DFT results

According to r²SCAN, Al$_5$Ni$_2$Ru$_3$ in P2/m has a unit cell volume (Z = 1) of 127.0 Å³.

At the r²SCAN level, BaCsSb in P4/nmm shows a unit cell volume of 320.2 Å³ and a number of atoms in the cell of 6.

At the PBEsol+D3(BJ) level, indium monosulfide in P-6m2 shows a unit cell volume of 195.4 Å³ and a number of atoms in the cell of 8.

At the PET-OMat-S (machine-learned potential) level, orthorhombic platinum monogermanide shows a unit cell volume of 134.7 Å³ and a number of formula units Z of 4.

According to PET-OMat-S (machine-learned potential), Mg$_3$S$_4$Zn in P-43m has a volume of the unit cell of 179.0 Å³, a number of formula units Z of 1 and a volume per atom of 22.37 Å³.

According to PET-MAD-S 1.6 (machine-learned potential), YB4 in P4/mbm has a volume of the conventional unit cell (Z = 4) of 203.7 Å³ and a volume per atom of 10.18 Å³.

At the PET-OMat-S (machine-learned potential) level, B$_4$MnV in Pmmm shows a unit-cell volume of 46.34 Å³, a number of atoms in the cell of 6 and a volume per atom of 7.723 Å³.

At the PBE+D4 level, As$_2$S$_2$Se in Cm shows a volume of the unit cell (20 atoms) of 426.2 Å³.

At the r²SCAN level, Pt$_4$Si$_3$Sr$_2$ in I-4m2 shows a conventional cell volume (Z = 2) of 350.5 Å³.

According to r²SCAN, orthorhombic FeMnP has a conventional cell volume (12 atoms) of 139.0 Å³.

According to GGA-PBEsol, Gd$_3$O$_{12}$Sc$_3$Te in R3 has a conventional cell volume (hexagonal axes) of 716.2 Å³ and a number of formula units Z of 3.

At the r²SCAN level, In$_4$PbPd$_6$Sn in C2/m shows a unit cell volume of 435.8 Å³ and a number of atoms in the cell of 24.

At the GGA-PBEsol level, In$_2$RbSe$_4$Tl in P-6m2 shows a conventional cell volume (8 atoms) of 217.5 Å³.

At the SevenNet-l3i5 (machine-learned potential) level, CdZn3SnO6 in R3m shows a unit cell volume (hexagonal axes) of 435.8 Å³ and a number of atoms in the cell of 33.

At the r²SCAN level, AlGaInN$_3$ in Imm2 shows a volume of the conventional unit cell (Z = 2) of 122.5 Å³.

According to r²SCAN+SOC, NiSn in P2$_1$3 has a unit cell volume of 128.4 Å³, a number of formula units Z of 4 and a volume per atom of 16.05 Å³.

At the r²SCAN level, B$_2$F$_2$O$_3$Sn in P31m shows a volume of the conventional unit cell (8 atoms) of 84.16 Å³.

At the r²SCAN+rVV10 level, In3AlSb4 in P-43m shows a cell volume of 260.5 Å³ and a number of formula units Z of 1.

At the GGA-PBEsol level, Nb2Cr2CN in P4mm shows a unit-cell volume (6 atoms) of 66.54 Å³ and a volume per atom of 11.09 Å³.

According to MACE-MPA-0 (machine-learned potential), Co$_4$MoNi$_3$ in P-4m2 has a cell volume of 90.87 Å³, a number of formula units Z of 1 and a volume per atom of 11.36 Å³.

According to EAM (force field), MoW$_2$ in P-3m1 has a unit-cell volume (Z = 1) of 47.65 Å³.

According to r²SCAN, Ba$_2$Pd$_7$S$_2$Sb$_8$Sc$_8$ in P-4m2 has a cell volume V of 629.6 Å³, a number of atoms in the cell of 27 and a volume per atom of 23.32 Å³.

At the PET-MAD-S 1.6+D3(BJ) (machine-learned potential) level, BrCl$_2$Sc in C2/m shows a cell volume (Z = 4) of 439.1 Å³.

At the GGA-PBEsol level, Ag$_6$Al$_2$IrNi$_3$ in P3m1 shows a volume of the unit cell (Z = 1) of 173.9 Å³.